We ran DFT-PBEsol on AgCu$_{2}$Al in No. 123 and found that its resistivity times mean free path, ρλ (mean over directions) is 7.685 10⁻¹⁶ Ω m², its resistivity times mean free path, ρλ (in the basal plane) is 7.887 10⁻¹⁶ Ω m², its resistivity times mean free path, ρλ (along c) is 7.312 10⁻¹⁶ Ω m², its Poisson's ratio (Hill average) is 0.366, its longitudinal speed of sound in a polycrystal is 4.903 km/s and its transverse speed of sound in a polycrystal is 2.256 km/s.
We ran DFT-PBEsol on SrAg$_{2}$Zn in No. 166 and found that its resistivity times mean free path, ρλ (mean over directions) is 12.33 10⁻¹⁶ Ω m², its resistivity times mean free path, ρλ (in the basal plane) is 10.01 10⁻¹⁶ Ω m², its resistivity times mean free path, ρλ (along c) is 22.99 10⁻¹⁶ Ω m², its Poisson's ratio (Hill average) is 0.304, its longitudinal speed of sound in a polycrystal is 3.375 km/s and its transverse speed of sound in a polycrystal is 1.792 km/s.
When Sc$_{2}$HfPd in No. 123 is calculated with DFT-PBEsol, the resistivity times mean free path, ρλ (mean over directions) is 9.091 10⁻¹⁶ Ω m², the resistivity times mean free path, ρλ (in the basal plane) is 7.487 10⁻¹⁶ Ω m², the resistivity times mean free path, ρλ (along c) is 15.91 10⁻¹⁶ Ω m², the Poisson's ratio (Hill average) is 0.307, the longitudinal speed of sound in a polycrystal is 4.406 km/s and the transverse speed of sound in a polycrystal is 2.325 km/s.
When Ba$_{2}$AgSi in No. 160 is calculated with DFT-PBEsol, the resistivity times mean free path, ρλ (mean over directions) is 45.02 10⁻¹⁶ Ω m², the resistivity times mean free path, ρλ (in the basal plane) is 35.23 10⁻¹⁶ Ω m², the resistivity times mean free path, ρλ (along c) is 101.4 10⁻¹⁶ Ω m² and the Poisson's ratio (Hill average) is 0.288.
We ran DFT-PBEsol on HfZrZnAg in P4mm and found that its resistivity times mean free path, ρλ (mean over directions) is 17.30 10⁻¹⁶ Ω m², its resistivity times mean free path, ρλ (in the basal plane) is 15.21 10⁻¹⁶ Ω m², its resistivity times mean free path, ρλ (along c) is 23.89 10⁻¹⁶ Ω m², its Poisson's ratio (Hill average) is 0.364, its longitudinal speed of sound in a polycrystal is 4.103 km/s and its transverse speed of sound in a polycrystal is 1.898 km/s.